gold indium antimonide (Au2In2Sb) (space group P-3m1) (-1.5% axial strain in the [11-20] direction) was studied in r²SCAN, where its unit-cell edge length a equals 4.523 Å, its c-axis lattice parameter equals 6.919 Å, its ρ equals 10.27 g/cm^3, its average nearest-neighbour interatomic distance equals 2.811 Å, its smallest first-neighbour distance of gold equals 2.768 Å and its maximum first-shell bond length around gold equals 2.997 Å.

C4H9PO4S (space group Pc) (+3% axial strain in the [001] direction) was studied in r²SCAN+D3(BJ), where its unit-cell edge length a equals 7.122 Å, its unit-cell parameter b equals 5.019 Å, its c-axis lattice parameter equals 13.44 Å, its ρ equals 1.501 g/cm^3, its average nearest-neighbour interatomic distance equals 1.246 Å and its smallest first-neighbour distance of sulfur equals 1.799 Å.

Ge3Sb2Se3Te3 (space group Cm) was studied in r²SCAN+rVV10, where its unit-cell edge length a equals 7.048 Å, its unit-cell parameter b equals 4.069 Å and its c-axis lattice parameter equals 20.90 Å.